First-principles data

Formula  Symmetry  Case  Theory  Remark  Result
K2PbBi2O6  C2/m  -  r2SCAN  -  hole effective mass along a 1.4 m0; hole mass along the b-axis 7.5 m0; hole effective mass perpendicular to the ab plane 25 m0
Ag1 Cu1 Fe2 Li6  Cm  cell parameters taken from Fe₂Pd₆CuAg  LDA  -  theoretical band gap 0.0 eV
K3 La1 Te6 Y2  C2/m  -  r2SCAN+rVV10  -  lanthanum electric field gradient (Vzz) 1.81 ×10²¹ V/m²; EFG asymmetry (La) 0.06; modulus of the lanthanum nuclear quadrupole coupling e²Qq/h 9.03 MHz; highest NQR transition frequency for La 1.93 MHz; yttrium electric field gradient (Vzz) 0.083 ×10²¹ V/m²; EFG asymmetry (Y) 0.61
Au6 B1 Sn2  Fm3̄m  -  GAM  -  ν (Hill average) 0.399; polycrystalline longitudinal sound velocity 2.732 km s⁻¹; transverse acoustic velocity vT in polycrystalline form 1.123 km s⁻¹; Debye temperature from elastic constants 141.1 K
Mg2 Pd8 Ta1  C2/m  -  r2SCAN  -  absorptive part of the interband relative permittivity at 0.5 eV 78; absorptive part of the interband relative permittivity at 0.75 eV 43; absorptive part of the interband relative permittivity at 1 eV 40; absorptive part of the interband relative permittivity at 1.25 eV 35; absorptive part of the interband relative permittivity at 1.5 eV 30; absorptive part of the interband relative permittivity at 2 eV 27
Al1 O6 Sb1 Zr1  P4₂nm  -  r2SCAN  -  aluminum electric field gradient (Vzz) -0.62 ×10²¹ V/m²; EFG asymmetry (Al) 0.17; modulus of the aluminum nuclear quadrupole coupling e²Qq/h 2.19 MHz; highest NQR transition frequency for Al 0.652 MHz; zirconium electric field gradient (Vzz) 8.48 ×10²¹ V/m²; EFG asymmetry (Zr) 0.30
Am1 O1 Sb1 Zn1  P4/nmm  -  r2SCAN  -  real part ε1 of the complex permittivity for 633 nm light 10; Im(ε) at 633 nm 4.3
C₆H₁₀Br₂Cl₂CuN₈  P2₁/c  -  r2SCAN+rVV10 shifted to the HSE06 gap  -  theoretical excess of the optical onset over the energy gap 0.36 eV; photon energy at which the direct absorption coefficient reaches 10 μm⁻¹ 2.84 eV; direct absorption coefficient at 589 nm 0.00 per μm; ideal solar cell efficiency for a 0.5 μm thick absorber with direct absorption only 5.4 %
a-Hf₂Si₂N₂O₅  -  substitutional manganese impurity at the silicon site  HSE06  this method missed its lab check in oxides; a learned potential made the glass  spread (1σ) across sites of the vertical defect level above Ev for charge 0 to -1 0.36 eV; spread (1σ) across sites of the vertical defect level above Ev for charge -1 to -2 0.13 eV; spread (1σ) across sites of the vertical defect level above Ev for charge -2 to -1 0.31 eV
C₆H₁₀Br₂N₂  P2₁/c  -  r2SCAN+rVV10  -  4p orbital population per Br atom (occupied states) 5.7; occupied Br 4p band center relative to the valence band maximum -0.60 eV
Ga3 Ir2 Mg3 Rh1  P6̄2m  -  MS1  doubtful  N(E) within ~0.2 eV of EF 0.369 states/eV per atom
skippenite (Bi2TeSe2)  R-3m  N on Te's site, in the growth that favours it most  r2SCAN+rVV10 with HSE06 band edges  -  energy of defect formation with the Fermi level at the gap centre 3.25 eV